First-principles data

| Crystal | Case | Theory | Remark | Result |
|---|---|---|---|---|
| Cu2O | As migration by the interstitial mechanism, cuprite, charge -1 | DFT-HSE06 | The lowest form's or the saddle's largest moves, in the smaller cell and then in HSE06, add up to over 0.8 Å, so HSE06's value is less sure; this method missed its lab check | migration barrier (in all three dimensions) 0.84 eV |
| HfO2 | Al_i diffusion, monoclinic, q=+3 | RPA+ on HSE06's orbitals | this method missed its lab check | migration barrier (within the (1 0 0) plane) 2.58 eV |
| SrTiO3 | Ru migration by the interstitial mechanism, tetragonal, charge +1, unpaired electrons: 1 | RPA+ on HSE06's orbitals | The search reached its limit of time before it had tried every likely hop, so a lower path is likelier than usual; The lowest form's or the saddle's largest moves, in the smaller cell and then in HSE06, add up to over 0.8 Å, so HSE06's value is less sure; HSE06's gap at that k-point is only 0.26 eV in one structure, and the RPA is unsure at small gaps; The program warned of gap_may_close and lost_moment; this method missed its lab check | migration barrier (in all three dimensions) 1.93 eV |